formula; space group; functional; remark; result
NbTi4N5; R-3m, no. 166; PET-OMAD-S (machine-learned potential); -; "unit cell volume (hexagonal axes, Z = 3) 285.8 Å³; volume per atom 9.528 Å³"
KCuVS3; Cmcm, no. 63; r2SCAN; -; "cell volume V (24 atoms) 475.7 Å³; volume per atom 19.82 Å³"
PbAg2SiS3Se; P1, no. 1; r2SCAN; -; "unit cell volume 185.8 Å³; number of formula units Z 1; volume per atom 23.23 Å³"
Al2BiSb; P-4m2; r2SCAN; -; unit cell volume (4 atoms) 123.1 Å³
Hf2TaVS4Se4; C2/m, no. 12; rVV10; -; "volume of the unit cell 542.8 Å³; number of atoms in the cell 24"
Ga5P3As2; C2, no. 5; GFN1-xTB (tight binding); -; "unit cell volume 460.4 Å³; number of formula units Z 2"
BaAl2Sb2O7; R32, no. 155; r2SCAN; -; cell volume (hexagonal axes, 36 atoms) 620.3 Å³
Tl2Ag2TiS4; I-42m, no. 121; r2SCAN+rVV10; -; "unit-cell volume 511.0 Å³; number of formula units Z 2"
Mg2NH; Fd-3m, no. 227; HSE06; -; "conventional cell volume 706.9 Å³; number of formula units Z 16"
Fe2O3; R-3c; r2SCAN+rVV10; doubtful; volume of the unit cell (hexagonal axes, 30 atoms) 307.8 Å³
HHgOF; Pnma, no. 62; HSE06; -; "unit cell volume 214.5 Å³; number of atoms in the cell 16"
SnSiS4; F-43m; revPBE; -; "volume of the conventional unit cell 1314 Å³; number of formula units Z 4"
Cs4HfZnBi2Te2; Pccm; r2SCAN; -; "conventional cell volume (Z = 2) 931.8 Å³; volume per atom 46.59 Å³"
Cs3Al3OSe4S; P-1, no. 2; r2SCAN; -; unit cell volume (Z = 2) 792.2 Å³
ordered Sn0.5Ge0.5TeS; C2, no. 5; r2SCAN; -; cell volume V (12 atoms) 392.8 Å³
BeOsGe; I4mm; r2SCAN; -; "volume of the conventional unit cell (6 atoms) 72.81 Å³; volume per atom 12.13 Å³"
Zr4HfAlN6; C2/m, no. 12; HISS; -; "conventional cell volume 305.2 Å³; number of formula units Z 2"
Y4RhNi; C2/c, no. 15; r2SCAN+rVV10; -; "unit cell volume 590.1 Å³; number of formula units Z 4"
wurtzite BAs; P63mc; PBE; -; unit-cell volume (Z = 2) 55.79 Å³
CaMg3Ge8; R-3m, no. 166; HSE06; -; cell volume (hexagonal axes, 36 atoms) 782.6 Å³
Na2SO4; I-42m; PBE; -; "unit-cell volume 233.5 Å³; number of formula units Z 2"
hcp Nb; P63/mmc; SevenNet-l3i5 (machine-learned potential); -; "unit-cell volume (2 atoms) 37.95 Å³; volume per atom 18.97 Å³"
Hf9Zr4Fe23; Amm2, no. 38; r2SCAN; -; "cell volume V (Z = 2) 1081 Å³; volume per atom 15.01 Å³"
TaNb2TiN4; R3m, no. 160; PBE; -; "unit cell volume (hexagonal axes) 252.3 Å³; number of formula units Z 3; volume per atom 10.51 Å³"
Ba4V3O10; Fmm2, no. 42; PBE+U; -; "volume of the unit cell (68 atoms) 958.1 Å³; volume per atom 14.09 Å³"
LaAgOS; I-4m2, no. 119; PBE; -; unit cell volume (Z = 4) 329.3 Å³
YCuZn; C2/m; r2SCAN; -; cell volume (12 atoms) 222.5 Å³
SrTiC; Cmme, no. 67; r2SCAN; -; unit-cell volume (Z = 12) 942.5 Å³
TiNi3; P63/mmc, no. 194; PET-OMat-S (machine-learned potential); -; "cell volume V 93.38 Å³; number of formula units Z 2; volume per atom 11.67 Å³"
TaW4Ru; Cmm2, no. 35; vdW-DF2; -; "unit cell volume 204.9 Å³; number of atoms in the cell 12"
Ba3Au3In8; C2/m, no. 12; r2SCAN; -; conventional cell volume (Z = 2) 761.0 Å³
Cd4MgSe5; I-4; MACE-MPA-0 (machine-learned potential); -; "cell volume V 591.8 Å³; number of atoms in the cell 20"